We ran DFT (r2SCAN) on TmHO in P21/c, no. 14 and found that its unit-cell volume (12 atoms) is 156.4 Å³.

We ran DFT-LDA on Cs2AuCl in Fm-3m, no. 225 and found that its unit-cell volume is 522.6 Å³ and its number of formula units Z is 4.

When Mg2NbN3 in Cc, no. 9 is calculated with r2SCAN+rVV10, the unit-cell volume is 250.8 Å³ and the number of formula units Z is 4.

We ran DFT-LDA on TaWSe4 in P2/m, no. 10 and found that its unit-cell volume is 120.0 Å³, its number of atoms in the cell is 6 and its volume per atom is 20.00 Å³.

When Ca5Sb3H in P63/mcm, no. 193 is calculated with DFT (PBE), the unit-cell volume is 483.1 Å³, the number of formula units Z is 2 and the volume per atom is 26.84 Å³.

When Zn5NiS5 in I-4, no. 82 is calculated with hybrid DFT (HSE06), the unit-cell volume is 403.3 Å³ and the number of formula units Z is 2.

When rock-salt scandium(III) nitride is calculated with LAK, the unit-cell volume (8 atoms) is 93.45 Å³ and the volume per atom is 11.68 Å³.

We ran r2SCAN+rVV10 on PdGaS3 in P2/c, no. 13 and found that its unit-cell volume (Z = 16) is 1646 Å³.

When Cd4AlPTe4 in P21, no. 4 is calculated with r2SCAN+rVV10, the unit-cell volume (80 atoms) is 2527 Å³ and the volume per atom is 31.59 Å³.

When TaPdPt2 in Pmmn, no. 59 is calculated with r2SCAN+rVV10, the unit-cell volume is 122.2 Å³ and the number of atoms in the cell is 8.

When MnBr2 (manganese dibromide) in P-3m1, no. 164 is calculated with RPBE, the unit-cell volume is 106.6 Å³ and the number of atoms in the cell is 3.

When IrCo2PdGa4 in R-3m, no. 166 is calculated with hybrid DFT (HSE06) (remark: doubtful), the unit-cell volume (hexagonal axes, 24 atoms) is 326.1 Å³.

We ran r2SCAN+rVV10 on CuBr2 (copper dibromide) in C2/m, no. 12 and found that its unit-cell volume is 307.8 Å³, its number of atoms in the cell is 12 and its volume per atom is 25.65 Å³.

When Cs2LiCo(CN)6 in Fm-3m is calculated with r2SCAN+rVV10, the unit-cell volume is 1117 Å³ and the number of formula units Z is 4.

We ran r2SCAN+rVV10 on ZrIBr in P-6m2 and found that its unit-cell volume is 167.2 Å³ and its number of formula units Z is 2.

When Pd7Se2 in P21/c, no. 14 is calculated with r2SCAN+rVV10, the unit-cell volume is 280.3 Å³ and the number of formula units Z is 2.